Computed values

r2SCAN run on monoclinic Y2Ru2Al (C2/c) finished: elastic modulus c44 = 40.8 GPa, elastic modulus c55 = 43.0 GPa, elastic modulus c66 = 39.5 GPa, elastic modulus c15 = -22.3 GPa, elastic modulus c25 = 3.8 GPa, elastic modulus c35 = 0.0 GPa
r2SCAN run on monoclinic Sc6Bi2SbS3 (C2/m) finished: average distance d_avg from Bi to the 6 nearest atoms = 2.951 angstrom, average distance d_avg from Sb to the 6 nearest atoms = 2.914 angstrom
r2SCAN+rVV10 run on hexagonal InAlSe3 (P61) finished: elastic modulus c11 = 56.0 GPa, elastic modulus c12 = 24.4 GPa, elastic modulus c13 = 19.4 GPa, elastic modulus c33 = 59.8 GPa, elastic modulus c44 = 19.3 GPa
r2SCAN+rVV10 with HSE06 band edges run on Fd-3m Si(111) on R-3m RbErO2(0001), fit 2 (remark: 4f levels left out) finished: ΔEv (Si relative to RbErO2) = 0.198 eV, ΔEc (Si relative to RbErO2) = -3.78 eV
r2SCAN+U run on tetragonal RaAc2Mn2O7 (I4/mmm) finished: magnetic moment at the Mn site = 3.56 μB
r2SCAN run on orthorhombic SrCaNi10 (Pmmm) finished: magnetic moment per atom = 0.43 Bohr magnetons per atom
r2SCAN run on tetragonal Ca3Ag2Al (P4/mmm) finished: electronic DOS at the Fermi energy = 0.61 per eV per atom
r2SCAN+rVV10 run on GexSr1−xTe (x = 0.486) (Fm-3m), randomly mixed alloy finished: volume per atom = 33.1 Å3/atom